Simulation summary

B19 MoIr (Pmma), (001) surface, ending in Ir over Mo by r2SCAN meta-GGA => work function 5.02 eV